Simulation summary

According to PET-OMAD-S (machine-learned potential), Sc2PdAg in Fm-3m has a lowest optical phonon at the zone centre (negative if imaginary) of 73.74 cm⁻¹, a mean linear thermal expansion coefficient at 300 K of 14.39 10⁻⁶/K, a mean Grüneisen parameter at 300 K of 2.006, a heat capacity at constant pressure at 300 K of 98.16 J/(mol K) and an entropy at 298.15 K of 158.84 J/(mol K). At the r²SCAN level, LaYSc₂ in Fm3̄m, #225 shows an energy above hull of 84 meV/atom, a cohesive energy of 3.94 eV/atom, a states at Fermi level of 1.16 per eV per atom, an unenhanced Sommerfeld coefficient of 10.96 mJ/(mol K²) and a density of 4.42 g/cm³. At the r²SCAN level, CrB-type ZrAl in Cmcm shows an isochoric heat capacity (50 K) of 9.4 J/(mol K), an isochoric heat capacity (100 K) of 25.4 J/(mol K), an isochoric heat capacity (200 K) of 40.4 J/(mol K), an isochoric heat capacity (298 K) of 45.2 J/(mol K), an isochoric heat capacity (600 K) of 48.6 J/(mol K) and an isochoric heat capacity (1000 K) of 49.4 J/(mol K). According to PBEsol+DMFT, NbCo4Pt in F-43m (-1.5% biaxial strain in the (001) plane) has an electronic heat capacity coefficient γ of 64.26 mJ/(mol K²). At the r2SCAN+U level, Sr2MnCrO6 in P4/mmm shows an energy above hull of 39 meV/atom, a states at Fermi level of 0.26 per eV per atom, an unenhanced Sommerfeld coefficient of 6.0 mJ/(mol K²) and a density of 5.68 g/cm³. According to r²SCAN, Ba₃SSe₂ in P3̄m1, #164 has an entropy at 298.15 K of 261.96 J/(mol K). According to r²SCAN, PtCu₂Au₂ in Cmmm, #65 has an energy above hull of 16 meV/atom, a cohesive energy of 4.15 eV/atom, a states at Fermi level of 0.32 per eV per atom, an unenhanced Sommerfeld coefficient of 3.85 mJ/(mol K²), a density of 15.86 g/cm³ and a formation energy with spin-orbit coupling of -0.090 eV/atom. According to r²SCAN, Mg₂NiAg in Fm3̄m, #225 has a lowest optical phonon at the zone centre (negative if imaginary) of 108.7 cm⁻¹, a mean linear thermal expansion coefficient at 300 K of 17.97 10⁻⁶/K, a mean Grüneisen parameter at 300 K of 1.826, a heat capacity at constant pressure at 300 K of 96.96 J/(mol K) and an entropy at 298.15 K of 135.04 J/(mol K). At the r²SCAN level, MgSc₅N₆ in C2/m, #12 shows an energy above hull of 83 meV/atom, a cohesive energy of 6.08 eV/atom, a states at Fermi level of 0.26 per eV per atom, an unenhanced Sommerfeld coefficient of 7.4 mJ/(mol K²) and a density of 4.09 g/cm³. According to r2SCAN+rVV10, K₃Pu₃SbS₈ in R3̄m, #166 has an energy above hull of 16 meV/atom, a cohesive energy of 4.39 eV/atom, a states at Fermi level of 0.63 per eV per atom, an unenhanced Sommerfeld coefficient of 22.1 mJ/(mol K²), a density of 4.89 g/cm³ and a formation energy with spin-orbit coupling of -1.630 eV/atom. According to r²SCAN, SrMg₂Pt in Cmcm, #63 has a vibrational entropy (50 K) of 21.6 J/(mol K), a vibrational entropy (100 K) of 58.4 J/(mol K), a vibrational entropy (200 K) of 114.0 J/(mol K), a vibrational entropy (298 K) of 150.8 J/(mol K), a vibrational entropy (600 K) of 218.4 J/(mol K) and a vibrational entropy (1000 K) of 269.2 J/(mol K). According to GGA-PBEsol, HfNiCuIn in F4̄3m, #216 has a lowest optical phonon at the zone centre (negative if imaginary) of 132.3 cm⁻¹, a mean linear thermal expansion coefficient at 300 K of 11.92 10⁻⁶/K, a mean Grüneisen parameter at 300 K of 2.049, a heat capacity at constant pressure at 300 K of 99.32 J/(mol K) and an entropy at 298.15 K of 152.32 J/(mol K). At the r²SCAN level, Na3BaSi3 in P63/m shows an energy above hull of 24 meV/atom, a cohesive energy of 2.96 eV/atom, a states at Fermi level of 0.37 per eV per atom, an unenhanced Sommerfeld coefficient of 6.02 mJ/(mol K²) and a density of 2.38 g/cm³. According to PBEsol+DMFT, Sc₂Ti₂BiSb in I4mm, #107 has an electronic heat capacity coefficient γ of 19.566 mJ/(mol K²). According to PBEsol+DMFT, TiPtPd₂ in P4/mmm, #123 has an electronic heat capacity coefficient γ of 2.468 mJ/(mol K²). According to PBEsol+DMFT, ScRhGe in P6̄2m, #189 has an electronic heat capacity coefficient γ of 3.366 mJ/(mol K²). At the r²SCAN level, LiAg₃Ru₂O₆ in C2/m, #12 shows an isochoric heat capacity (50 K) of 50 J/(mol K), an isochoric heat capacity (100 K) of 109 J/(mol K), an isochoric heat capacity (200 K) of 193 J/(mol K), an isochoric heat capacity (298 K) of 238 J/(mol K), an isochoric heat capacity (600 K) of 281 J/(mol K) and an isochoric heat capacity (1000 K) of 293 J/(mol K). At the r²SCAN level, HfTi2NbC4 in P2/m shows an energy above hull of 27 meV/atom, a cohesive energy of 7.50 eV/atom, a states at Fermi level of 0.21 per eV per atom, an unenhanced Sommerfeld coefficient of 4.00 mJ/(mol K²), a density of 7.83 g/cm³ and a formation energy with spin-orbit coupling of -0.922 eV/atom. According to r²SCAN, ZnMnSeS in R3m, #160 has an isochoric heat capacity (50 K) of 29.2 J/(mol K), an isochoric heat capacity (100 K) of 59.6 J/(mol K), an isochoric heat capacity (200 K) of 85.2 J/(mol K), an isochoric heat capacity (298 K) of 92.8 J/(mol K), an isochoric heat capacity (600 K) of 98.0 J/(mol K) and an isochoric heat capacity (1000 K) of 99.2 J/(mol K). At the r2SCAN+U level, Mn₂ZrSnO₆ in R3, #146 shows a vibrational entropy (50 K) of 10 J/(mol K), a vibrational entropy (100 K) of 46 J/(mol K), a vibrational entropy (200 K) of 130 J/(mol K), a vibrational entropy (298 K) of 202 J/(mol K), a vibrational entropy (600 K) of 355 J/(mol K) and a vibrational entropy (1000 K) of 477 J/(mol K). According to r²SCAN, PtP₂ in C2/c, #15 has a lowest optical phonon at the zone centre (negative if imaginary) of 104.5 cm⁻¹, a mean linear thermal expansion coefficient at 300 K of 4.719 10⁻⁶/K, a mean Grüneisen parameter at 300 K of 0.874, a heat capacity at constant pressure at 300 K of 62.40 J/(mol K) and an entropy at 298.15 K of 69.54 J/(mol K). At the r²SCAN level, Ta₂V₃W in R3̄m, #166 shows an energy above hull of 0.0 meV/atom, a cohesive energy of 6.49 eV/atom, a states at Fermi level of 0.30 per eV per atom, an unenhanced Sommerfeld coefficient of 4.26 mJ/(mol K²), a density of 12.48 g/cm³ and a formation energy with spin-orbit coupling of -0.171 eV/atom. According to r²SCAN, Mg₄NiPt₅ in P4/mmm, #123 has an energy above hull of 34 meV/atom, a cohesive energy of 4.72 eV/atom, a states at Fermi level of 0.45 per eV per atom, an unenhanced Sommerfeld coefficient of 10.6 mJ/(mol K²), a density of 12.53 g/cm³ and a formation energy with spin-orbit coupling of -0.697 eV/atom. At the r²SCAN level, PbZnF6 in R-3 shows a vibrational entropy (50 K) of 23.2 J/(mol K), a vibrational entropy (100 K) of 70.4 J/(mol K), a vibrational entropy (200 K) of 156.0 J/(mol K), a vibrational entropy (298 K) of 220.8 J/(mol K), a vibrational entropy (600 K) of 348.8 J/(mol K) and a vibrational entropy (1000 K) of 448.8 J/(mol K). According to r²SCAN, Mg₆AgSn in P4/mmm, #123 has an energy above hull of 66 meV/atom, a cohesive energy of 2.15 eV/atom, a states at Fermi level of 0.34 per eV per atom, an unenhanced Sommerfeld coefficient of 6.32 mJ/(mol K²), a density of 3.67 g/cm³ and a formation energy with spin-orbit coupling of -0.101 eV/atom. According to r²SCAN, SrMgAgAu in R3m has an energy above hull of 38 meV/atom, a cohesive energy of 2.93 eV/atom, a states at Fermi level of 0.43 per eV per atom, an unenhanced Sommerfeld coefficient of 4.04 mJ/(mol K²), a density of 6.81 g/cm³ and a formation energy with spin-orbit coupling of -0.490 eV/atom. At the PBEsol+DMFT level, Zr₂IrNi₃ in R3̄m, #166 shows an electronic heat capacity coefficient γ of 12.582 mJ/(mol K²). According to r²SCAN, ordered Mg₀.₇₅Zn₀.₂₅Cu₂ in R3m, #160 has an energy above hull of 25 meV/atom, a cohesive energy of 3.24 eV/atom, a states at Fermi level of 0.38 per eV per atom, an unenhanced Sommerfeld coefficient of 2.67 mJ/(mol K²) and a density of 6.53 g/cm³. According to r²SCAN, AuSn in P21/m has an isochoric heat capacity (50 K) of 32.4 J/(mol K), an isochoric heat capacity (100 K) of 44.2 J/(mol K), an isochoric heat capacity (200 K) of 48.4 J/(mol K), an isochoric heat capacity (298 K) of 49.2 J/(mol K), an isochoric heat capacity (600 K) of 49.8 J/(mol K) and an isochoric heat capacity (1000 K) of 49.8 J/(mol K). Measurements on AuSn (P63/mmc) find a heat capacity of 12.06 cal/(mol K) (298.15 K). According to r²SCAN, NaSr₃RhO₆ in R3̄c, #167 has an energy above hull of 0.0 meV/atom, a cohesive energy of 4.90 eV/atom, a states at Fermi level of 0.19 per eV per atom, an unenhanced Sommerfeld coefficient of 4.8 mJ/(mol K²) and a density of 5.26 g/cm³. At the r²SCAN level, CuAl in Pmma, #51 shows a vibrational entropy (50 K) of 3.6 J/(mol K), a vibrational entropy (100 K) of 15.8 J/(mol K), a vibrational entropy (200 K) of 39.4 J/(mol K), a vibrational entropy (298 K) of 56.6 J/(mol K), a vibrational entropy (600 K) of 89.8 J/(mol K) and a vibrational entropy (1000 K) of 114.8 J/(mol K). At the r²SCAN level, Sc₄PSeS₂ in P2/m, #10 shows an energy above hull of 21 meV/atom, a cohesive energy of 5.47 eV/atom, a states at Fermi level of 0.45 per eV per atom, an unenhanced Sommerfeld coefficient of 8.48 mJ/(mol K²) and a density of 3.94 g/cm³.